Computed values

crystal; space group; theory; remark; result
Ni2GaGe3; C2221; r²SCAN+DMFT at 600 K with a fixed double counting; -; "magnetic ions' share of the states at the poorer edge of the gap by DMFT, taken as 0 if there is no gap or a wide band sets it 0.00 %; electronic heat capacity coefficient by DMFT 3.510 mJ/(mol K²)"
GeOF₂; Pna2₁; r²SCAN+rVV10, harmonic; relaxed again to a b axis 9% shorter than its try's; "ratio of the lowest phonon gap's upper edge to its lower (1 if there is no gap) by r2SCAN 1.44; zero-point energy by r2SCAN 66.3 meV per atom; vibrational entropy at 298 K by r2SCAN 102.8 J/(mol K)"
Ba4SrSn3O12; Im-3m; DFT (r2SCAN); -; "energy above hull 126 meV/atom; cohesive energy 5.03 eV/atom; states at Fermi level 0.53 per eV per atom; unenhanced Sommerfeld coefficient 25.0 mJ/(mol K²); density 6.30 g/cm³; formation energy with spin-orbit coupling -2.336 eV/atom"
glassy As₁₆Ga₁₀Te₇₄; -; r²SCAN+rVV10; a learned potential made the glass; "vibrational entropy at 300 K 5.79 k_B per atom; zero-point energy 19.4 meV/atom"
HfNb₂Au; P4/mmm; PBEsol+DMFT; -; electronic heat capacity coefficient γ 7.960 mJ/(mol K²)
La₂In₂Sn; Cmcm; DFT (r2SCAN); -; "energy above hull 26 meV/atom; cohesive energy 3.93 eV/atom; states at Fermi level 0.50 per eV per atom; unenhanced Sommerfeld coefficient 5.85 mJ/(mol K²); density 6.72 g/cm³; formation energy with spin-orbit coupling -0.757 eV/atom"
Pt₃Ga₂; P6₃/mmc; DFT (r2SCAN); -; "energy above hull 0.0 meV/atom; cohesive energy 5.18 eV/atom; states at Fermi level 0.12 per eV per atom; unenhanced Sommerfeld coefficient 1.45 mJ/(mol K²); density 14.4 g/cm³; formation energy with spin-orbit coupling -0.594 eV/atom"
Pd₃Au; R-3m; PBEsol+DMFT; -; electronic heat capacity coefficient γ 17.324 mJ/(mol K²)
V6CoRu; Pm-3; DFT (r2SCAN); -; "energy above hull 33 meV/atom; cohesive energy 5.10 eV/atom; states at Fermi level 0.75 per eV per atom; unenhanced Sommerfeld coefficient 14.16 mJ/(mol K²); density 7.52 g/cm³"
SrCaZn₂; Amm2; DFT (r2SCAN); -; "energy above hull 24 meV/atom; cohesive energy 1.92 eV/atom; states at Fermi level 0.77 per eV per atom; unenhanced Sommerfeld coefficient 7.28 mJ/(mol K²); density 3.72 g/cm³"
Y₃Co₂Zn; P4/mmm; PBEsol+DMFT; -; electronic heat capacity coefficient γ 18.084 mJ/(mol K²)
RuCuAl₃; I4mm; PBEsol+DMFT; -; electronic heat capacity coefficient γ 3.185 mJ/(mol K²)